ScMgAl (P-62m) by r2SCAN meta-GGA => volume of the unit cell 189.6 Å³, number of formula units Z 3
AuBe5-type ZrNi5 (F-43m) by EAM (force field) => volume of the unit cell (24 atoms) 291.7 Å³, volume per atom 12.15 Å³
Heusler Co2MnGa (Fm-3m) by r2SCAN meta-GGA => volume of the unit cell (16 atoms) 182.9 Å³
ReMo₂S₄Se₂ (Cm, no. 8) by rev-vdW-DF2 => volume of the unit cell (18 atoms) 334.4 Å³
Al₂ZnCuAu₂Ti₂ (P4̄m2, no. 115) by r2SCAN meta-GGA => volume of the unit cell (8 atoms) 123.2 Å³, volume per atom 15.40 Å³
Cs2GaBr5 (I4mm) by r2SCAN+rVV10 => volume of the unit cell 607.2 Å³, number of atoms in the cell 16
Cs4Na2Li2Te3Se (Fmm2) by DFT-LDA => volume of the unit cell 1598 Å³, number of atoms in the cell 48, volume per atom 33.29 Å³
La₃AlS₆ (lanthanum aluminum sulfide) (R3, no. 146) by DFT (PBEsol) => volume of the unit cell (hexagonal axes) 740.1 Å³, number of formula units Z 3
RaBaSrSe₃ (radium barium strontium selenide) (C2/m, no. 12) by DFT (PBEsol) (remark: doubtful: it relaxed to a cell whose proportions differ from the given one's by over 8%) => volume of the unit cell (Z = 4) 824.6 Å³
HgMgSeTe (Pmm2, no. 25) by r2SCAN meta-GGA => volume of the unit cell 124.7 Å³, number of formula units Z 1
Ra2Ba2P2O (I4/mmm) by r2SCAN+rVV10 => volume of the unit cell (Z = 2) 455.3 Å³
SnGe₂Te₃ (P3m1, no. 156) by DFT-LDA => volume of the unit cell 166.0 Å³, number of formula units Z 1, volume per atom 27.66 Å³
CuAl2Se3Br2 (P-3m1) by r2SCAN+D4 => volume of the unit cell 413.0 Å³, number of formula units Z 2, volume per atom 25.81 Å³
intermetallic LaIr₂Ga₃ (Cmcm, no. 63) by r2SCAN meta-GGA => volume of the unit cell 438.7 Å³, number of formula units Z 4
Co₂O₅As (C2/c, no. 15) by r2SCAN+U => volume of the unit cell 364.8 Å³, number of atoms in the cell 32, volume per atom 11.40 Å³
intermetallic Y₃Hg₂Ga (P4/mmm, no. 123) by HSE12s => volume of the unit cell (Z = 1) 149.2 Å³
B₂Te₃ (R3̄c, no. 167) by rev-vdW-DF2 => volume of the unit cell (hexagonal axes) 806.5 Å³, number of formula units Z 6
BiBr (C2/m) by r2SCAN+D4 => volume of the unit cell 565.3 Å³, number of formula units Z 8
LiTl₄F₅ (lithium thallium fluoride) (P1̄, no. 2) by r2SCAN+rVV10 => volume of the unit cell (Z = 2) 389.0 Å³, volume per atom 19.45 Å³
NbHfS₄ (niobium hafnium sulfide) (P3̄m1, no. 164) by r2SCAN+D3(BJ) => volume of the unit cell (6 atoms) 124.3 Å³, volume per atom 20.72 Å³
NaB₃H₈ (Pmmn, no. 59) by r2SCAN+rVV10 => volume of the unit cell 202.6 Å³, number of atoms in the cell 24
Ga₁₆BiAs₁₅ (gallium bismuth arsenide) (P3m1, no. 156) by r2SCANh => volume of the unit cell (Z = 1) 739.2 Å³, volume per atom 23.10 Å³
Ag₂HfSe₃ (silver hafnium selenide) (Imm2, no. 44) by MS-B86bl => volume of the unit cell 332.3 Å³, number of atoms in the cell 12
Ta₂BiY₂LaO₁₂ (P2/c, no. 13) by r2SCAN meta-GGA => volume of the unit cell 471.6 Å³, number of atoms in the cell 36